Simulation summary

rhombohedral CaSc₃Rh₄ (R3̄m), (011̄2)-oriented surface, terminated by a half-occupied layer of Sc, with 2 Rh beneath by DFT-r2SCAN => tensile surface stress averaged over directions 0.5 N/m
sanguite (KCuCl₃) by DFT-r2SCAN => elastic constant (C44) 12.5 GPa, elastic constant (C55) 12.1 GPa, elastic constant (C66) 11.1 GPa, elastic constant (C15) 6.1 GPa, elastic constant (C25) 3.2 GPa, elastic constant (C35) 3.6 GPa
monoclinic ordered La₃AsSe₁.₅S₀.₅ (C2/m) by r2SCAN+rVV10 (remark: metallic, and in good metals electrons carry most of the heat) => bulk over shear modulus 1.82, longitudinal sound speed 4.61 km/s, transverse sound speed 2.59 km/s, mean sound speed 2.89 km/s, Debye temperature 283 K, minimum lattice thermal conductivity 0.59 W/(m K)
tetragonal Ti₄TaN₄ (I4/m) by DFT-r2SCAN => elastic constant (C11) 536 GPa, elastic constant (C12) 172 GPa, elastic constant (C13) 135 GPa, elastic constant (C33) 482 GPa, elastic constant (C44) 137 GPa, elastic constant (C66) 170 GPa
rhombohedral Rb₂Pb(SeO₄)₂ (R3̄m), holes in the valence band by HSE06 + SOC => highest power factor over relaxation time (300 K) 17 ×10¹⁰ W/(m K² s), highest power factor over relaxation time (600 K) 26 ×10¹⁰ W/(m K² s), highest power factor over relaxation time (900 K) 29 ×10¹⁰ W/(m K² s)
Ag3PO4 (Pmn21) by DFT-r2SCAN => elastic constant (C11) 125 GPa, elastic constant (C12) 60.0 GPa, elastic constant (C13) 63.4 GPa, elastic constant (C22) 106 GPa, elastic constant (C23) 54.9 GPa, elastic constant (C33) 86.3 GPa
orthorhombic BaCl₂·H₂O (Pnma), oxygen interstitial (Oᵢ) by r2SCAN with HSE06 band edges => zero phonon line (electron capture at charge +1) 5.63 eV, relaxation energy (electron capture at charge +1) 1.24 eV, mean phonon energy (electron capture at charge +1) 52 meV, lower bound on the Huang Rhys factor (electron capture at charge +1) 23.7, classical barrier to nonradiative capture (electron capture at charge +1) 3.88 eV, emission peak if radiative (electron capture at charge +1) 4.39 eV
monoclinic ordered In₀.₅Al₀.₂₅Ga₀.₂₅Sb₀.₂₅As₀.₇₅ (Cm) by DFT-r2SCAN => lowest optical phonon at the zone centre (negative if imaginary) 63.25 cm⁻¹
tetragonal TiNi₁₅Sn₄ (P4/mmm) by DFT-r2SCAN (remark: metallic, and in good metals electrons carry most of the heat) => bulk over shear modulus 2.19, longitudinal sound speed 5.71 km/s, transverse sound speed 3.04 km/s, mean sound speed 3.40 km/s, Debye temperature 438 K, minimum lattice thermal conductivity 1.2 W/(m K)
Nb5Ru (Cmmm) by DFT-r2SCAN => formation energy -0.18 eV/atom
orthorhombic La₂Co (Pnma) by DFT-r2SCAN => unscreened plasma energy of free electrons 2.83 eV, least unscreened plasma energy over polarisations 2.74 eV, lowest plasmon 10.31 eV, sunlight absorbed by an opaque piece 44 %, daylight through a 10 nm film 17 %, width of hyperbolic range 0.00 eV
tetragonal SrZnBi₂ (I4/mmm) by r2SCAN+rVV10 => calculated band gap with spin-orbit coupling 0.00 eV
2H-WSe₂ (P6₃/mmc), hydrogen in an interstitial position paired with a nitrogen-for-selenium substitution (Hᵢ–N_Se) by DFT-r2SCAN => binding energy (positive if they attract) (N_Se(-1) + H_i(+1) → N_Se–H_i(0)) 2.08 eV
LaLu2Zn (P4mm), on the lattice of LaSc2Zn by DFT-r2SCAN => resistivity at 300 K 80.3 μΩ cm
trigonal LaPdSbO₆ (P312) by DFT-r2SCAN => electron Frohlich coupling 3.50, electron polaron binding 177 meV, electron polaron mass 4.8 m_e, mean longitudinal polar phonon 49 meV
θ-CuAl₂ by r2SCAN+rVV10 => density 4.54 g/cm³, energy above competing phases 43 meV/atom, cohesive energy 4.03 eV/atom, states at Fermi level 0.32 per eV per atom [expt.: density = 4.36 g/cm³ (θ)]
rhombohedral BaSiF₆(101̄0)/orthorhombic InOF(011) interface by r2SCAN+rVV10 with HSE06 band edges => valence offset (film less substrate) -2.47 eV, conduction offset (film less substrate) 4.70 eV
C19H14BrNO5 (P21) by r2SCAN+rVV10 => volume 10.2 Å³/atom
orthorhombic ordered Ta₀.₅Nb₀.₅Mo (Pmmm), (010) in-plane biaxial strain of -1% by PBEsol+DMFT => largest lasting moment of a d shell in the paramagnet 0.058 μB, largest instantaneous moment of a d shell 1.753 μB, mass enhancement of the quasiparticles 1.070
SmAsO4 (I41/amd), electrons by DFT-HSE06 => highest power factor over relaxation time (300 K) 2.8 ×10¹⁰ W/(m K² s), highest power factor over relaxation time (600 K) 7.6 ×10¹⁰ W/(m K² s), highest power factor over relaxation time (900 K) 15 ×10¹⁰ W/(m K² s)
tetragonal BaZnAsF (P4/nmm), carbon-for-arsenic substitution (CAs), at the chemical potential limit most favorable to the defect by r2SCAN with HSE06 band edges (remark: further charges may be stable) => formation energy with Fermi level in mid gap 2.96 eV
cubic Rh₃Sn (Pm3̄m) by DFT-PBEsol => lowest optical phonon at the zone centre (negative if imaginary) 124.6 cm⁻¹, electron-phonon coupling constant λ 0.554, electrons' mean free path at 300 K 3.796 nm
rhombohedral ordered PbGeS₀.₅Te₁.₅ (R3m), +3.6% biaxial strain parallel to (0001), zero out-of-plane strain by DFT-r2SCAN => calculated smallest direct gap 1.196 eV
orthorhombic Ba₂OI₂ (Ibam) by r2SCAN+rVV10 => calculated band gap 3.20 eV